When SmVO4 [I4_1/amd, #141] is calculated with HSE06 (remark: 4f levels left out), the calculated Eg is 4.51 eV.

We ran r²SCAN+rVV10 on VNICl3 [P-1] and found that its calculated Eg is 1.31 eV.